Calculated properties

Formula  Space group  Method  Result
PdCdAu2  #22  PET-MAD-S 1.6 (machine-learned potential)  volume of the unit cell (Z = 4) 277.6 Å³
BiRhS  #29  r2SCAN+D4  unit cell volume (12 atoms) 234.6 Å³; volume per atom 19.55 Å³